* Ru$_2$Yb (P6$_3$/mmc, hexagonal): DFT-r2SCAN volume of the unit cell 206.9 Å³, number of formula units Z 4, volume per atom 17.24 Å³
* Ag$_4$AsI (I4/mmm, tetragonal): PET-OMAD-S (machine-learned potential) volume of the conventional unit cell (Z = 2) 268.2 Å³
* TiSi (Cmcm): DFT-r2SCAN unit-cell volume (8 atoms) 118.0 Å³
* HgSSeZn (P3m1, trigonal): DFT-PBEsol cell volume V 190.2 Å³, number of formula units Z 2, volume per atom 23.78 Å³
* CN$_2$Zn (P6$_3$/mmc, hexagonal): r2SCAN-L unit-cell volume (Z = 2) 85.73 Å³
* ZnC2O4·2H2O (C2/c): DFT-r2SCAN volume of the conventional unit cell 491.4 Å³, number of atoms in the cell 52
* CoPdSi (P4/nmm): DFT-PBEsol unit cell volume 74.16 Å³, number of atoms in the cell 6
* FeGaSi (I4mm, tetragonal): DFT-r2SCAN conventional cell volume (6 atoms) 73.98 Å³